crystal & symmetry & system & theory & average distance from Mg to its 3 nearest neighbors [Å] & average distance from Cd to its 3 nearest neighbors [Å] \\
\hline
monoclinic MgCdScN & No. 10 & superlattice period 1 + 1 & r²SCAN & 2.105 & 2.370 \\